Task: estimate the r2SCAN+rVV10 with HSE06 band edges result for monoclinic Hf₂Te(001) on top of orthorhombic BaTiO₃(010) (remark: this method failed a lab check: a barrier's change between two metals on one substrate).
Answer: electron barrier 0.166 eV and hole barrier 3.35 eV